First-principles data

Sc5CuAg4 in P4/mmm
functional: r²SCAN
nearest-neighbour Sc–Cu distance: 2.84 Å
nearest-neighbour Sc–Ag distance: 2.95 Å

W5VN6 in P-6m2
functional: GGA-PBEsol
formation enthalpy: -0.48 eV atom⁻¹

52.1ZrO2·43.8HfO2·4.2La2O3 glass
functional: r2SCAN+rVV10
remark: a learned potential made the glass
mean Z*_Hf: 4.98 e
mean Z*_La: 4.33 e
mean Z*_O: -2.54 e
mean Z*_Zr: 5.14 e

BaLa3Au4 in Pm
functional: r²SCAN
R(450 nm): 33 %
R(550 nm): 55 %
R(633 nm): 60 %
R(650 nm): 61 %